Simulation summary

Li4H3I in Pm-3m, no. 221 | vdW-DF-cx | cell volume V (8 atoms): 131.8 Å³ | volume per atom: 16.47 Å³
SbO(PO4) in C2/c, no. 15 | HSE06 hybrid DFT | unit cell volume: 350.3 Å³ | number of formula units Z: 4 | volume per atom: 12.51 Å³
CaHgPH in P63mc, no. 186 | MS-B86bl | unit-cell volume (Z = 2): 154.8 Å³ | volume per atom: 19.35 Å³
SrFI in P4/nmm | DFT-LDA | unit cell volume (Z = 2): 146.8 Å³